PET-OMat-S (machine-learned potential) gives tetragonal Cs2PbGeI4Br2 (I4/mmm, no. 139) a unit cell volume (20 atoms) of 895.2 Å³. MS0 gives rhombohedral BiGaO3 (R-3c, no. 167) a volume of the conventional unit cell (hexagonal axes, 30 atoms) of 350.1 Å³ and a volume per atom of 11.67 Å³. DFT-PBEsol gives orthorhombic Fe2Au5Si (Pbam, no. 55) (remark: not the ground state) a volume of the conventional unit cell (Z = 2) of 247.3 Å³. PET-MAD-S 1.6 (machine-learned potential) gives orthorhombic BaAg2ZnPb (Imm2, no. 44) a unit-cell volume (Z = 2) of 259.5 Å³. r2SCAN+D3(BJ) predicts that YHBrI (P-3m1) has a cell volume (8 atoms) of 194.6 Å³. r2SCAN+rVV10 predicts that MgNi2Bi (R3m) has a unit cell volume (hexagonal axes) of 430.8 Å³, a number of atoms in the cell of 24 and a volume per atom of 17.95 Å³. DFT (r2SCAN) predicts that rhombohedral InGa4N2As3 (R3m, no. 160) has a unit-cell volume (hexagonal axes) of 567.9 Å³ and a number of formula units Z of 3. GFN1-xTB (tight binding) gives trigonal NbMoS2Se2 (P3m1, no. 156) a conventional cell volume (Z = 1) of 107.5 Å³ and a volume per atom of 17.92 Å³. DFT (r2SCAN) gives In2AlSb3 (I-4m2) a unit-cell volume of 398.4 Å³ and a number of formula units Z of 2. HSE12 predicts that tetragonal SrNi2Sb2 (I4/mmm, no. 139) has a cell volume (10 atoms) of 207.6 Å³. hybrid DFT (HSE06) predicts that orthorhombic potassium tantalate (KTaO3) (Cmmm, no. 65) has a volume of the conventional unit cell of 267.8 Å³ and a number of formula units Z of 4. DFT (LDA) gives orthorhombic HgGePAs (I2_12_12_1, no. 24) a cell volume V (Z = 4) of 373.3 Å³. CHGNet 0.3.0 (machine-learned potential) gives calcite lutetium borate (R-3c, no. 167) a unit cell volume (hexagonal axes, 30 atoms) of 339.9 Å³ and a volume per atom of 11.33 Å³. DFT (r2SCAN) predicts that Sr2SnS4 (P21/m) has a cell volume (Z = 2) of 381.9 Å³. AM05 predicts that chalcopyrite copper gallium sulfide has a conventional cell volume (Z = 4) of 293.9 Å³. PBE+D3(BJ) predicts that orthorhombic lead(II) oxide (PbO) (Pmn2_1, no. 31) has a conventional cell volume of 75.86 Å³ and a number of atoms in the cell of 4.